First-principles data

Compound; Space group; Method; Remark; Result
Cd2GeTe4; No. 82; DFT-HSE06; -; net moment 0.00 μB/formula unit
MoBr4 (molybdenum tetrabromide); No. 12; HSE12s; another spin order may be lower; net magnetic moment 1.0 μB/formula unit
LiY2Rh3 intermetallic; No. 166; DFT-r2SCAN; -; M_tot per f.u. 0.00 μB
MgSc2O4 (magnesium scandium oxide); No. 227; DFT-r2SCAN; -; total spin moment 0.00 μB/formula unit
Ba2RuO3(BO3); No. 186; DFT-r2SCAN; -; total spin moment 0.00 μB/formula unit
K2ZnTe2 (potassium zinc telluride); No. 72; DFT-r2SCAN; -; magnetic moment per formula unit 0.00 μB
GdVO4 (gadolinium vanadate); No. 141; vdW-DF2; in its own antiferromagnetic order; magnetic moment 0.00 μB per formula unit
KBaCd2V3O11; No. 14; r2SCAN+U; -; net moment 0.00 μB/formula unit
Y5RhAu9 intermetallic; No. 79; DFT-r2SCAN; -; M_tot per f.u. 0.00 μB
Hf2TiCrN4 (hafnium titanium chromium nitride); No. 119; DFT-HSE06; another spin order may be lower; magnetic moment 3.18 μB per formula unit
Cu3VTe2Se2; No. 35; DFT-r2SCAN; -; total spin moment per formula unit 0.00 μB
Co2TlSe2 (cobalt thallium selenide); No. 139; DFT-HSE06; other calculations of this phase find no net moment; magnetic moment 4.70 μB per formula unit
K2Ce2PuS6 (potassium cerium plutonium sulfide); No. 12; r2SCAN+rVV10; -; net magnetic moment 6.00 μB per formula unit
Cs2Ce2HfS6 (cesium cerium hafnium sulfide); No. 12; r2SCAN+rVV10; -; magnetic moment 2.00 μB per formula unit
Hf4VRu intermetallic; No. 123; optPBE-vdW; not the ground state; total spin moment 2.65 μB per formula unit
VNiSi (vanadium nickel silicide); No. 216; vdW-DF2; another spin order may be lower; total magnetic moment 0.98 μB per formula unit
CuCo3; R-3m; LDA (VWN); other calculations of this phase find no net moment; total magnetic moment 4.75 μB/formula unit
Sr2VWO6; Fm-3m; DFT-r2SCAN; not the ground state; magnetic moment 2.66 μB per formula unit
FePdNiPt; P4/mmm; vdW-DF-cx; another spin order may be lower; magnetic moment 4.51 μB per formula unit
Ti15Sn4MoO40 (titanium tin molybdenum oxide); No. 1; r2SCANh; -; magnetic moment 0.00 μB per formula unit
YMo5 intermetallic; No. 123; DFT-r2SCAN; -; magnetic moment 0.00 μB/formula unit
Ga2Ti2O7 (gallium titanium oxide); No. 2; DFT-r2SCAN; -; net magnetic moment 0.00 μB per formula unit
YGa7Se20 (yttrium gallium selenide); No. 8; rev-vdW-DF2; -; total spin moment per formula unit 0.00 μB
Nb6C5O2; No. 166; DFT-r2SCAN; -; total magnetic moment per formula unit 0.00 μB
Rb3CoF6 (rubidium hexafluorocobaltate(III)); No. 12; r2SCAN+U; the magnetic order is undecided; magnetic moment per formula unit 4.0 μB
TiW2O6; P-1; r2SCAN+U; -; magnetic moment 0.00 μB per formula unit
SnS (tin(II) sulfide); No. 204; r2SCAN+rVV10; -; magnetic moment 0.00 μB/formula unit
CrCo2Te4 (chromium cobalt telluride); No. 12; DFT-r2SCAN; -; magnetic moment 4.25 μB per formula unit
CaMn2O5; C2/m; r2SCAN+U; -; magnetic moment 0.00 μB per formula unit
FeGeSi; P4/nmm; DFT-r2SCAN; -; magnetic moment 0.00 μB per formula unit
SrMnBiF (strontium manganese bismuth fluoride); No. 129; DFT-r2SCAN; -; total spin moment per formula unit 0.00 μB
V3PN; No. 63; DFT-r2SCAN; -; total spin moment 0.00 μB per formula unit